Computed values

DFT (r2SCAN) run on ordered W0.75Mo0.25 [Immm] finished: unit cell volume = 126.7 Å³, number of atoms in the cell = 8, volume per atom = 15.84 Å³
MACE-MPA-0 (machine-learned potential) run on calcium hafnium vanadium nitride Ca2HfVN4 [P2/m] finished: volume of the unit cell = 96.47 Å³, number of formula units Z = 1, volume per atom = 12.06 Å³
PET-OMAD-S (machine-learned potential) run on molybdenum titanium sulfide MoTiS4 [Cmmm] finished: unit cell volume = 219.9 Å³, number of formula units Z = 2
optPBE-vdW run on ordered Ge0.25Si0.75 [P-6m2] finished: cell volume V (8 atoms) = 170.5 Å³
DFT-PBE run on VCo2NiSi2 [Pmc21] finished: unit cell volume = 141.7 Å³, number of formula units Z = 2, volume per atom = 11.81 Å³
r2SCAN+rVV10 run on CuIn5Se4S4 [F-43m] finished: unit cell volume (56 atoms) = 1310 Å³
DFT (r2SCAN) run on intermetallic Ti5TaSn2 [I4/mmm] finished: unit-cell volume (Z = 2) = 289.6 Å³
DFT (r2SCAN) run on CaSeO4 [I41/a] finished: volume of the conventional unit cell (Z = 4) = 297.1 Å³
DFT (r2SCAN) run on CdFeO3 [R-3] finished: unit cell volume (hexagonal axes) = 343.8 Å³, number of atoms in the cell = 30
DFT (r2SCAN) run on intermetallic MoZn [I4/mmm] finished: volume of the conventional unit cell = 237.4 Å³, number of atoms in the cell = 16
LAK run on marcasite-type RuSb2 finished: cell volume = 135.6 Å³, number of formula units Z = 2, volume per atom = 22.61 Å³
DFT (r2SCAN) run on intermetallic LaCu3Pt2 [P6/mmm] finished: cell volume V = 101.1 Å³, number of formula units Z = 1, volume per atom = 16.85 Å³
DFT-PBEsol run on 84R-SiC [R3m] finished: unit-cell volume (hexagonal axes) = 1736 Å³, number of formula units Z = 84
DFT (r2SCAN) run on CsGeI3 [R3m] finished: unit cell volume (hexagonal axes) = 668.4 Å³, number of atoms in the cell = 15
EAM (force field) run on Co3Pt [Pmmn] finished: unit-cell volume = 93.83 Å³, number of formula units Z = 2, volume per atom = 11.73 Å³
DFT (r2SCAN) run on intermetallic Sr2MgPd4Zn3 [P-4m2] finished: volume of the conventional unit cell = 200.7 Å³, number of formula units Z = 1
DFT (r2SCAN) run on PbHg3SeTe3 [R3m] finished: conventional cell volume (hexagonal axes, Z = 3) = 878.9 Å³
PET-MAD-S 1.6 (machine-learned potential) run on magnesium palladium antimonide Mg2Pd3Sb [P-3m1] finished: unit cell volume (Z = 1) = 99.73 Å³
DFT (r2SCAN) run on intermetallic Pt2Co [I4/mmm] finished: unit cell volume = 84.14 Å³, number of formula units Z = 2
PET-OMat-S (machine-learned potential) run on intermetallic Ni5Cu [P4/mmm] finished: unit cell volume (6 atoms) = 65.48 Å³, volume per atom = 10.91 Å³
DFT (r2SCAN) run on zirconium palladium nitride Zr4Pd2N [Fd-3m] finished: unit cell volume = 1947 Å³, number of atoms in the cell = 112, volume per atom = 17.38 Å³
AM05 run on La2AsS [P4/mmm] finished: unit cell volume (4 atoms) = 107.4 Å³
DFT (r2SCAN) run on silver cadmium aluminum sulfide AgCd2AlS4 [I-42m] finished: unit-cell volume = 371.4 Å³, number of formula units Z = 2
MACE-MPA-0 (machine-learned potential) run on intermetallic WPt3 [R-3m] finished: unit cell volume (hexagonal axes) = 188.6 Å³, number of atoms in the cell = 12, volume per atom = 15.72 Å³
PET-OMat-S (machine-learned potential) run on intermetallic Fe2CoNi [I-4m2] finished: volume of the conventional unit cell (Z = 2) = 90.33 Å³
r2SCAN+rVV10 run on NTe [Cmcm] finished: unit cell volume (Z = 4) = 150.6 Å³, volume per atom = 18.82 Å³
BLYP run on AlB2-type NbB2 [P6/mmm] finished: unit cell volume (Z = 1) = 28.77 Å³, volume per atom = 9.590 Å³
DFT (r2SCAN) run on BaFeCrF7 [C2] finished: cell volume V = 527.6 Å³, number of atoms in the cell = 40
DFT (r2SCAN) run on Zn2TiON2 [P63mc] finished: volume of the unit cell (36 atoms) = 428.0 Å³, volume per atom = 11.89 Å³
r2SCAN+U run on iron molybdenum oxide Fe3MoO6 [P21] finished: unit cell volume = 448.0 Å³, number of formula units Z = 4
rMS-RPBEl run on lutetium lithium fluoride LuLi5F8 [I-4m2] finished: volume of the unit cell = 290.2 Å³, number of formula units Z = 2
PET-OMAD-S (machine-learned potential) run on ordered SnSb0.5As0.5 [P4/mmm] finished: volume of the unit cell (4 atoms) = 103.3 Å³, volume per atom = 25.83 Å³